DFT results

According to r2SCAN+rVV10, HSTa in P3̄m1, No. 164 has an average volume of tantalum atoms by Bader partitioning of 13.7 Å3, an average volume of hydrogen atoms by Bader partitioning of 4.5 Å3 and an average volume of sulfur atoms by Bader partitioning of 22.3 Å3. According to HSE06+D3(BJ), In₄SSe₃ in Cm, No. 8 has a lowest optical phonon frequency at Γ (imaginary shown as negative) of 43.29 1/cm. According to r2SCAN+rVV10, C₄H₁₀Cl₄MoO₂ in Cc, No. 9 has a density-of-states mass of conduction electrons of 14 mₑ, a conduction band effective density of states N_c at 300 K of 1.3e+21 cm^-3, a splitting between the lowest CB and the next like-spin CB of 0.00 eV, an energy offset to the CBM of the other spin channel of 0.87 eV, a hole effective mass m_p* of 42 mₑ and a m_h* (DOS) of 12 mₑ. At the r2SCAN meta-GGA level, Lu4Zr3O12 in P1 (at 600 K) shows an intragranular κ_lat along the a axis (grain size 100 nm) of 1.7 W m-1 K-1, an intragranular κ_lat along the b axis (grain size 100 nm) of 1.6 W m-1 K-1 and a grain-interior phonon thermal conductivity parallel to c at 100 nm grain size of 1.5 W m-1 K-1.